[DFT-PBEsol] ordered Cd0.25Hg0.75Te (space group P-43m): calculated band gap E_g = 0.00 eV